Computed values

When Lu₂In₂GaN₅ (No. 166) is calculated with MACE-MPA-0 (machine-learned potential), the min. optical phonon freq. at Γ (imag. as negative) is 53.46 cm^-1.
We ran HSE06 on the (010) surface plane of bismuth tantalate (No. 8) (3.9 Å slab) and found that its surface EA is 2.90 eV.
When the (10-1) surface of C13H14Cl2N2Zn (P21/m) (ending in 2 H over 2 H (out of C3H4Cl), Cl, 2 C, C3H2Cl (out of C3H4Cl), ZnC2H2, C2H, H, 2 C and C2N2H4) is calculated with r2SCAN+rVV10, the calculated surface band gap is 3.61 eV.
We ran r2SCAN with HSE06 band edges on Pt on Na's site in Na2PtH6 (Fm-3m) (in equilibrium with the phases into which the crystal would decompose) and found that its formation energy (charge +4, Fermi level at VBM) is 0.53 eV, its formation energy (charge +2, Fermi level at VBM) is 0.75 eV, its formation energy (charge +1, Fermi level at VBM) is 1.35 eV, its formation energy (charge 0, Fermi level at VBM) is 3.65 eV, its formation energy (charge -1, Fermi level at VBM) is 6.75 eV and its formation energy (charge -2, Fermi level at VBM) is 11.13 eV.
When Cu₃ZnGa₂ (No. 123) (in the Ir₃ZnGa₂ lattice) is calculated with r2SCAN, the min. optical phonon freq. at Γ (imag. as negative) is 65.72 cm^-1.
We ran r2SCAN+rVV10 on MgMnSe₂ (No. 160) and found that its cell volume per atom is 25.4 Å³/atom.
When the (100) surface of CaGa2SiN4 (I-42m) (9.8 Å film) is calculated with HSE06, the calculated band gap is 1.53 eV.
We ran r2SCAN + spin-orbit coupling on electrons in C₆H₁₂Li₂O₁₂S₂ (No. 2) (remark: The electrons are so heavy that they may hop rather than move in bands, which the calculation assumes) and found that its S at carrier concentration 1e+18 cm⁻³ and T = 900 K is -753 μV K⁻¹, its S at carrier concentration 1e+19 cm⁻³ and T = 900 K is -554 μV K⁻¹, its S at carrier concentration 1e+20 cm⁻³ and T = 900 K is -355 μV K⁻¹ and its S at carrier concentration 1e+21 cm⁻³ and T = 900 K is -145 μV K⁻¹.
When Asᵢ in luzonite-type In₃GaAs₄ (No. 215) (Δμ at the growth limit of lowest defect ΔHf) is calculated with r2SCAN+rVV10 with HSE06 band edges, the formation energy (charge +3, Fermi level at VBM) is 2.42 eV, the formation energy (charge +2, Fermi level at VBM) is 2.58 eV, the formation energy (charge +1, Fermi level at VBM) is 2.04 eV and the formation energy (charge 0, Fermi level at VBM) is 2.62 eV.
When CaErO(BO₃) (No. 62) is calculated with HSE06 (remark: 4f levels left out), the calculated band gap is 6.09 eV.
We ran r2SCAN on Ti3SbN (Cmcm) and found that its Sb-site Vzz is 9.56 ×10²¹ V/m², its antimony electric field gradient (EFG) asymmetry parameter is 0.77, its Sb quadrupolar coupling constant CQ (absolute value) is 126 MHz, its highest ν_NQR(Sb) is 34.5 MHz, its N-site Vzz is -0.85 ×10²¹ V/m² and its nitrogen electric field gradient (EFG) asymmetry parameter is 0.90.
We ran r2SCAN on Y₃MnGaS₇ (No. 173) and found that its stiffness matrix element C11 is 111 GPa, its stiffness matrix element C12 is 33.8 GPa, its stiffness matrix element C13 is 42.2 GPa, its stiffness matrix element C33 is 101 GPa and its stiffness matrix element C44 is 41.9 GPa.
We ran PBEsol on Nb4VCrC2N4 (Cm) (-3% biaxial strain in the (100) plane) and found that its min. optical phonon freq. at Γ (imag. as negative) is 185.5 cm^-1.
When Ca₂LaNbO₆ (No. 146) (T/K = 600) is calculated with r2SCAN, the median mean free path Λ of thermal energy carriers is 22 nm, the median heat-carrier speed is 3.1 km s⁻¹ and the median relaxation time τ of the heat carriers is 4.6 ps.
When Ni4AgIn (F-43m) is calculated with r2SCAN, the calculated band gap is 0.00 eV.
We ran r2SCAN on Ba₅Nb₂O₁₀ (No. 36) and found that its cell volume per atom is 17.1 Å³/atom.
When a Ni₃B/ZnTe(110) stack is calculated with r2SCAN with HSE06 band edges (remark: this method failed its lab check), the ΦBn is 1.22 eV and the ΦBp is 0.74 eV.
We ran r2SCAN on SrCu₅ (No. 216) and found that its first-neighbor distance r(Cu–Cu) is 2.49 Å and its Sr–Cu nearest-neighbor distance is 2.97 Å.
We ran r2SCAN on Sr₂LaPd₄Sn₃ (No. 115) and found that its N(EF) with SOC is 0.49 per eV per atom.
When CaMg₄S₅ (No. 12) is calculated with r2SCAN shifted to the HSE06 gap, the direct absorption onset at α = 1 μm⁻¹ is 4.60 eV, the calculated offset of the absorption onset above the band gap is 0.43 eV, the direct absorption onset at α = 10 μm⁻¹ is 5.24 eV, the optical absorption coefficient for vertical transitions at a wavelength of 589 nm is 0.00 per μm and the theoretical maximum power conversion efficiency of a 0.5 μm thick solar cell from direct absorption is 0.0 %.
When ZnMn2GeO6 (R3) is calculated with HSE06, the calculated smallest direct gap is 1.99 eV.
When Cu₄Ge (No. 87) is calculated with r2SCAN, the electrical resistivity along the a axis at room temperature is 6.6 μΩ cm and the electrical resistivity along the c axis at room temperature is 6.8 μΩ cm.
We ran LAK on hexagonal close-packed ruthenium and found that its shear modulus of a randomly oriented polycrystal is 183 GPa, its polycrystalline elastic modulus E is 455 GPa, its isotropic transverse contraction ratio is 0.241, its c11 is 531 GPa, its c12 is 170 GPa and its c13 is 158 GPa. In the lab, it shows a shear modulus of 173 GPa (hcp, 298 K, annealed), a Young's modulus of 413.8 GPa (hcp), a Poisson's ratio of 0.25 (hcp, 298 K, annealed), a C11 of 563 GPa (hexagonal, single crystal, 298 K), a C12 of 188 GPa (hcp, 300 K) and a C13 of 168.2 GPa (hcp).
We ran r2SCAN with HSE06 band edges on Ta_Ga in wolframite-type gallium tantalate (Δμ at the growth limit of lowest defect ΔHf) and found that its formation energy (charge +2, Fermi level at VBM) is -6.99 eV and its formation energy (charge 0, Fermi level at VBM) is 1.98 eV.